Simulation summary

* BiGa3N4 (No. 25): GFN1-xTB (tight binding) cell volume V (8 atoms) 115.4 Å³, volume per atom 14.43 Å³
* Nb6CP2 (No. 12): DFT (r2SCAN) cell volume V 273.4 Å³, number of atoms in the cell 18
* NaGaSe2 (No. 140): DFT-PBE cell volume V (Z = 4) 381.8 Å³, volume per atom 23.86 Å³
* NiAgCu2 (No. 139): DFT (r2SCAN) cell volume V 100.7 Å³, number of formula units Z 2
* SnC (No. 160): PET-MAD-S 1.6 (machine-learned potential) cell volume V (hexagonal axes) 1061 Å³, number of formula units Z 33
* In2GaAlSiTe4 (No. 1): r2SCAN+rVV10 cell volume V (9 atoms) 281.2 Å³
* ZrTi2Mo (P4/mmm): DFT (r2SCAN) cell volume V (4 atoms) 72.48 Å³, volume per atom 18.12 Å³
* Zn2SnPbSb4 (No. 82): DFT (LDA) cell volume V 502.8 Å³, number of atoms in the cell 16
* Sn3Si3N8 (R-3m): DFT (r2SCAN) cell volume V (hexagonal axes) 445.9 Å³, number of formula units Z 3
* MnPt2Ga (No. 123): SevenNet-0 (machine-learned potential) (remark: not the ground state) cell volume V (Z = 1) 60.39 Å³
* BaPbTi2O6 (Cm): DFT (r2SCAN) cell volume V (Z = 2) 255.5 Å³
* Dy2Pd2In (No. 127): DFT (r2SCAN) cell volume V (Z = 2) 217.0 Å³
* Ba2MgF6 (No. 164): DFT (r2SCAN) cell volume V 128.4 Å³, number of formula units Z 1, volume per atom 14.27 Å³
* MnCN2 (P-6m2): PET-OMat-S (machine-learned potential) cell volume V (8 atoms) 93.40 Å³
* Cs3CaPb2Cl9 (No. 164): r2SCAN+rVV10 cell volume V (15 atoms) 510.9 Å³
* CsCl-type CsI: PBE0 cell volume V 100.0 Å³, number of atoms in the cell 2
* Co6Fe4NiPt (Fmm2): EAM (force field) cell volume V (48 atoms) 546.0 Å³, volume per atom 11.38 Å³
* MoSnSi (No. 153): DFT-PBEsol cell volume V (Z = 3) 145.9 Å³, volume per atom 16.22 Å³
* ScAuSb2 (No. 8): DFT (r2SCAN) cell volume V (Z = 2) 184.0 Å³
* Zr2Hf3Ir (R-3m): MS-PBEl cell volume V (hexagonal axes) 377.0 Å³, number of formula units Z 3, volume per atom 20.94 Å³
* Sr3SeS2 (No. 71): r2SCAN+rVV10 cell volume V (12 atoms) 339.2 Å³
* Sr4BiPO (No. 107): r2SCAN+rVV10 cell volume V (14 atoms) 405.9 Å³
* RaNiH6 (No. 166): DFT (r2SCAN) cell volume V (hexagonal axes, 24 atoms) 284.9 Å³, volume per atom 11.87 Å³
* ordered Ge0.25Si0.75 (No. 160): GFN1-xTB (tight binding) cell volume V (hexagonal axes, 24 atoms) 540.4 Å³, volume per atom 22.51 Å³